crystal  space group  functional  result
CdRbBr3  #221  DFT (r2SCAN)  unit cell volume (Z = 1) 167.2 Å³; volume per atom 33.43 Å³
Sn2Cu5Au  #139  DFT (r2SCAN)  unit cell volume 239.4 Å³; number of atoms in the cell 16